HfZrNi₄ [No. 216] / PBEsol / unit-cell volume: 321.9 Å³ / number of formula units Z: 4
Mo₃N₂ [No. 166] / r²SCAN+rVV10 / unit-cell volume (hexagonal axes): 167.1 Å³ / number of atoms in the cell: 15
YHf₈Ga₃ [No. 123] / r²SCAN / unit cell volume (Z = 1): 244.7 Å³
InB₃N₂As₂ [No. 25] / LDA (remark: doubtful: it relaxed to a cell whose proportions differ from the given one's by over 8%) / cell volume V: 114.9 Å³ / number of atoms in the cell: 8
Ca₃Cd₂P₄ [No. 12] / HSE06 / unit cell volume: 403.5 Å³ / number of atoms in the cell: 18
Ti₄Ta₄CrMo [No. 2] / optB88-vdW / unit cell volume (10 atoms): 166.8 Å³
SrMg₂I₆ [No. 12] / rev-vdW-DF2 / cell volume (Z = 2): 686.1 Å³
ordered GaSe₀.₈₇₅S₀.₁₂₅ [No. 8] / PBE+D3(BJ) / unit cell volume: 770.3 Å³ / number of atoms in the cell: 32
Ca₃PdAl₃Ge₂ [No. 189] / r²SCAN / unit cell volume (Z = 1): 183.6 Å³ / volume per atom: 20.40 Å³
rhombohedral aluminum carbide / r²SCAN / volume of the unit cell (hexagonal axes): 240.0 Å³ / number of formula units Z: 3
CuCr₂Se₄ [No. 227] / PBE / unit cell volume: 1124 Å³ / number of atoms in the cell: 56
Tc₅RuSb [No. 11] / r²SCAN / unit cell volume: 1147 Å³ / number of formula units Z: 10
Ba₄Nd₄Zn₃PtO₁₅ [No. 186] / r²SCAN / cell volume V: 812.7 Å³ / number of formula units Z: 2 / volume per atom: 15.05 Å³
BiSbTe3 [R3m] / rev-vdW-DF2 / volume of the conventional unit cell (hexagonal axes, Z = 3): 513.1 Å³
ZrIn₃ [No. 139] / r²SCAN / unit-cell volume: 179.0 Å³ / number of formula units Z: 2
Ti₄Cr₄C₃N [No. 107] / r²SCAN / volume of the unit cell: 256.4 Å³ / number of atoms in the cell: 24 / volume per atom: 10.68 Å³
LaPdGe2Si [I4mm] / rev-vdW-DF2 / unit cell volume: 201.7 Å³ / number of formula units Z: 2 / volume per atom: 20.17 Å³
Sr₄FePtO₈ [No. 65] / PBEsol / conventional cell volume (28 atoms): 373.5 Å³
hilgardite-type Ca₂B₅O₉Br / r²SCAN / unit cell volume: 806.5 Å³ / number of formula units Z: 4 / volume per atom: 11.86 Å³
magnesium sulfide [No. 156] / vdW-DF3-opt2 / unit-cell volume (28 atoms): 636.0 Å³
TaVB₄ [No. 191] / r²SCAN / volume of the unit cell (6 atoms): 50.70 Å³
ScTiPt [No. 189] / PET-OMat-S (machine-learned potential) / volume of the unit cell (9 atoms): 169.2 Å³ / volume per atom: 18.80 Å³
Sc2VMoGa2 [P-4m2] / r²SCAN / unit-cell volume: 105.8 Å³ / number of atoms in the cell: 6
VNi₂Al [No. 225] / LDA / unit cell volume (16 atoms): 183.1 Å³